First-principles data

Holes in the valence band of γ-zinc phosphate was studied in r2SCAN + SOC, where its maximum PF/τ at 300 K equals 8.0 ×10¹⁰ W/(m K² s), its maximum PF/τ at 600 K equals 12 ×10¹⁰ W/(m K² s) and its maximum PF/τ at 900 K equals 13 ×10¹⁰ W/(m K² s).